r²SCAN+rVV10 gives LaScOSe2 (space group C2/m) a density ρ of 5.74 g/cc, an energy relative to competing phases of 55 meV per atom and a cohesive energy E_c of 6.11 eV per atom.

In experiments on Li2Si2O5 (phase not stated), the density is 2.454 g/cm³. r²SCAN gives Li2Si2O5 (lithium disilicate) (space group C2221, orthorhombic) a density ρ of 2.19 g/cc and a cohesive energy E_c of 5.71 eV per atom.